formula & space group & theory & result \\
\hline
Sr2P2Se6 & P21/c & r²SCAN+rVV10 & average Bader charge of Sr 1.54 e; average Bader charge of P 0.41 e; average Bader charge of Se -0.65 e \\
SnPd$_7$Sb$_2$As$_2$ & I4/mmm & DFT (r2SCAN) & average Bader charge of Pd -0.28 e; average Bader charge of Sn 0.84 e; average Bader charge of Sb 0.42 e; average Bader charge of As 0.14 e \\
PdRhCo & Cmcm & DFT (r2SCAN) & average Bader charge of Co 0.35 e; average Bader charge of Rh -0.21 e; average Bader charge of Pd -0.14 e \\
Zr2Ir2Al & Immm & DFT (r2SCAN) & average Bader charge of Zr 1.67 e; average Bader charge of Ir -2.54 e; average Bader charge of Al 1.75 e \\
TiCoBi$_2$O$_6$ & Pm & r²SCAN+U & average Bader charge of Bi 1.93 e; average Bader charge of Co 1.40 e; average Bader charge of Ti 2.30 e; average Bader charge of O -1.26 e \\
Lu2TiO5 & Pnma & DFT (r2SCAN) & average Bader charge of Lu 2.23 e; average Bader charge of Ti 2.28 e; average Bader charge of O -1.35 e \\
ZrAg$_2$Cs$_2$Se$_4$ & C222 & r²SCAN+rVV10 & average Bader charge of Cs 0.80 e; average Bader charge of Ag 0.19 e; average Bader charge of Zr 1.86 e; average Bader charge of Se -0.96 e \\
KIn(SeO4)2 & R-3 & DFT (r2SCAN) & average Bader charge of K 0.91 e; average Bader charge of In 2.12 e; average Bader charge of Se 2.98 e; average Bader charge of O -1.12 e \\
InZn$_3$Ag$_4$Sr$_2$ & P$\bar{4}$m2 & DFT (r2SCAN) & average Bader charge of Sr 1.41 e; average Bader charge of Ag -0.66 e; average Bader charge of Zn -0.07 e; average Bader charge of In 0.03 e \\
Ni6Cu3Zn & Cm & DFT (r2SCAN) & average Bader charge of Ni -0.06 e; average Bader charge of Cu 0.03 e; average Bader charge of Zn 0.28 e \\
Ir$_2$NiMg & Cm & DFT (r2SCAN) & average Bader charge of Mg 1.61 e; average Bader charge of Ni -0.08 e; average Bader charge of Ir -0.76 e \\
Pt$_3$RhBa$_2$As$_4$ & P$\bar{4}$m2 & DFT (r2SCAN) & average Bader charge of Ba 1.31 e; average Bader charge of Rh -0.26 e; average Bader charge of Pt -0.66 e; average Bader charge of As -0.10 e \\